Computed values

## monoclinic FeVSe2 (P21/c, No. 14)
r2SCAN+rVV10 results
in-plane effective electron mass m*_e,∥: 0.92 m_0
electron DOS mass m_de: 2.1 m_0
N_C (300 K): 7.7e+19 cm⁻³
CB1–CB2 separation within the CBM spin channel: 0.15 eV
hole eff. mass: 1.6 m_0
hole mass m_h along the layers: 1.1 m_0